Simulation summary

We ran r2SCAN on Na₃LiHf₂O₆ (C2/m, monoclinic) and found that its E_hull is 4 meV atom⁻¹, its cohesion energy is 5.77 eV/atom, its ρ_calc is 6.24 g/cm3 and its DFT+SOC formation energy is -2.882 eV/atom.